Crystal & Space group & Method & Remark & Result \\
\hline
H-type lanthanum disilicate & - & DFT-HSE06 & - & cell volume (44 atoms) 586.1 Å³ \\
Al6AsP5 & R3 & PET-MAD-S 1.6+D3(BJ) (machine-learned potential) & - & cell volume (hexagonal axes) 743.7 Å³; number of formula units Z 3; volume per atom 20.66 Å³ \\
boron oxide & Cm & DFT-HSE06 & - & cell volume 864.5 Å³; number of atoms in the cell 70; volume per atom 12.35 Å³ \\
B1 In1 Ta3 & Pm-3m & DFT-HSE06 & - & cell volume (5 atoms) 83.81 Å³ \\
Co1 O8 Se2 Sr1 & R-3 & r2SCAN+U & - & cell volume (hexagonal axes, Z = 3) 461.2 Å³ \\
Hg1 Mg5 S1 Te5 & Pmm2 & DFT-PBEsol & doubtful: two programs disagree under PBEsol & cell volume (12 atoms) 377.0 Å³ \\
LuTaO4 & Pc & MACE-MPA-0 (machine-learned potential) & - & cell volume (Z = 2) 147.8 Å³ \\
C1 F5 N1 O1 & Cm & rev-vdW-DF2 & - & cell volume 236.6 Å³; number of atoms in the cell 16 \\
VZr2Se5S & Cm & HSE06+D3(BJ) & - & cell volume 395.4 Å³; number of atoms in the cell 18; volume per atom 21.97 Å³ \\
Sc5 Ti1 W2 Zn4 & I4mm & DFT-PBEsol & - & cell volume (24 atoms) 421.8 Å³; volume per atom 17.57 Å³ \\
Pt3 Ti2 & Cmcm & PET-OMat-S (machine-learned potential) & - & cell volume (20 atoms) 317.2 Å³; volume per atom 15.86 Å³ \\
Al5 As1 N1 P3 & Imm2 & DFT-r2SCAN & - & cell volume (Z = 2) 367.0 Å³ \\
Cs1 I1 O8 P2 & C2/m & DFT-r2SCAN & - & cell volume (24 atoms) 397.4 Å³ \\
Au2 Ba6 Pd1 Rh1 & R3 & DFT-r2SCAN & - & cell volume (hexagonal axes) 1231 Å³; number of atoms in the cell 30; volume per atom 41.02 Å³ \\
ordered Sn$_{0.5}$Si$_{0.5}$O$_2$ & I4$_1$/amd & DFT-PBE & - & cell volume 263.9 Å³; number of atoms in the cell 24 \\
ordered Ge$_{0.5}$Si$_{0.5}$ & R-3m & DFT-HSE06 & - & cell volume (hexagonal axes, 12 atoms) 256.8 Å³ \\
NiAl2F9 & Cmcm & PBE+U & - & cell volume (48 atoms) 631.7 Å³; volume per atom 13.16 Å³ \\
Ba1 Cu2 In1 & R-3m & DFT-PBEsol & - & cell volume (hexagonal axes, Z = 3) 290.7 Å³ \\
Ge1 Ru3 Sc1 & P2$_1$/m & DFT-r2SCAN & - & cell volume (Z = 4) 303.8 Å³; volume per atom 15.19 Å³ \\
Cd1 Mg1 S2 Se2 Zn2 & Cm & DFT-PBEsol & - & cell volume 367.3 Å³; number of formula units Z 2 \\
yttrium diselenide & P4/nmm & DFT-PBEsol & - & cell volume 132.5 Å³; number of formula units Z 2 \\
Ag2 Cd1 Se4 Sn1 & Pm & DFT (LDA) & - & cell volume (8 atoms) 212.9 Å³ \\
tungsten mononitride & P6$_3$mc & SevenNet-l3i5 (machine-learned potential) & - & cell volume (Z = 2) 47.79 Å³ \\
O6 Pb1 Sr1 Zr2 & Amm2 & DFT-r2SCAN & - & cell volume 290.4 Å³; number of formula units Z 2 \\
ordered W$_{0.6}$Mo$_{0.4}$ & Fmmm & DFT-PBEsol & - & cell volume (20 atoms) 311.7 Å³; volume per atom 15.58 Å³ \\
ZnCdO4 & P21/c & DFT-r2SCAN & - & cell volume 131.6 Å³; number of formula units Z 2 \\
Nb1 S1 W1 & P4/nmm & r2SCAN+rVV10 & - & cell volume (6 atoms) 98.64 Å³ \\
mercury sulfide & P3m1 & PET-OMat-S (machine-learned potential) & - & cell volume 1079 Å³; number of atoms in the cell 40 \\
Au1 Ge1 La1 Zn2 & Fmm2 & DFT-PBEsol & - & cell volume (20 atoms) 392.3 Å³ \\
C1 Hf1 N1 Zr1 & P4/mmm & AM05 & - & cell volume 48.05 Å³; number of formula units Z 1 \\
cubic zinc sulfide & - & Stillinger-Weber (force field) & - & cell volume (Z = 4) 158.0 Å³; volume per atom 19.75 Å³ \\
ordered Mg$_{0.6}$Hg$_{0.4}$Se & R3m & DFT (LDA) & - & cell volume (hexagonal axes) 795.0 Å³; number of atoms in the cell 30 \\